DFT results

Within r²SCAN, the (10-10) surface of DyNi4In6 (space group P-6m2) (remark: on the Dy side of (10−10), O next to Dy, H to Dy and In) is found to have a dissociation barrier of adsorbed H2O (r2SCAN) of 0.56 eV and a r²SCAN transition state energy for dissociative chemisorption of H2O of -0.408 eV.